DFT results

1. Bi4As2S3 (P-3m1, No. 164), n-type carriers: HSE06 with spin–orbit coupling S (900 K, doping 1e+20 cm⁻³) -91 μV K⁻¹
2. Rb2BaHgF8 (P2/m): DFT (r2SCAN) electron effective mass along a direction 6° from [10−1] 11 m0, m_e* along b 30 m0